Simulation summary

formula; symmetry; functional; width of hyperbolic range [eV]; mean interband ε2 from 800 to 2500 nm
B27 CuY; -; r²SCAN; 0.00; 42
Rh₂LaGeN; Cmcm, No. 63; r²SCAN; 0.00; 38
Pd₅BaAs₃; Cmcm, No. 63; r²SCAN; 0.00; 36
AgTeSe2; P4/mmm; r2SCAN+rVV10; 0.00; 62
Ba2Pd3In6; P-62m; r²SCAN; 0.00; 43
SnGaAg; P4/nmm, No. 129; r²SCAN; 0.00; 64
La3Cu4Ga2; C2/m; r²SCAN; 0.00; 45
PbHgCa; P6₃/mmc, No. 194; r²SCAN; 0.01; 33
FeRhPd6; P4/mmm; r²SCAN; 0.00; 55
CaIr2As2; P4/nmm; r²SCAN; 0.00; 29
CuNdSi; P6₃/mmc, No. 194; r²SCAN; 0.00; 31
La4CuIn; C2/c; r²SCAN; 0.00; 54
Ag₄Mg₂La₃; C2/m, No. 12; r²SCAN; 0.00; 49
MgPd6As2; C2/m; r²SCAN; 0.00; 43
Ga₄Cu₃RhCa₂; P-4m2, No. 115; r²SCAN; 0.00; 46
InAu₂Sr₂; C2/c, No. 15; r²SCAN; 0.00; 41
SnGaRh₂Sr; P4/nmm, No. 129; r²SCAN; 0.00; 38
Al₃Co₂Mg; P4/mmm, No. 123; r²SCAN; 0.00; 27
YMgPt2Ge2; P-3m1; r²SCAN; 0.00; 23
GdCdSn2; P4/mmm; r²SCAN; 0.00; 53
AlPdTh; P-62m, No. 189; r²SCAN; 0.00; 41
SnGaBa; P-6m2, No. 187; r²SCAN; 0.20; 11
Zr₄ON; C2/c, No. 15; r²SCAN; 0.00; 35
SrCu6Sb4; P-6; r²SCAN; 0.00; 52
Sr3Mg7Zn2; R-3m; r²SCAN; 0.00; 43
Pd₅SrAs₂; Immm, No. 71; r²SCAN; 0.00; 29
AlPt₄Ca₂Ge₃; P-4m2, No. 115; r²SCAN; 0.00; 41
Ba2NiAu6Ge; R-3m; r²SCAN; 0.00; 21
Sc₆C₂O₃N; C2/m, No. 12; r²SCAN; 0.00; 0.18
PdNi₃Ti₈; P4/mmm, No. 123; r²SCAN; 0.00; 42
V₂P; P-62m, No. 189; r²SCAN; 0.00; 57
Al₃Rh₂Mg; Cmcm, No. 63; r²SCAN; 0.00; 9.1